First-principles data

Mg<sub>4</sub>VO<sub>5</sub> (P-3m1), temperature: 300 by Boltzmann equation in r2SCAN+U (remark: without scattering by spins) → mean lattice thermal conductivity in r2SCAN+U at 300 K 26.6 W/(m K)